DFT results

Al3GaP4 (space group P-43m) / DFT (LDA) / mixing enthalpy with respect to F-43m AlP and F-43m GaP: 2.063 meV/atom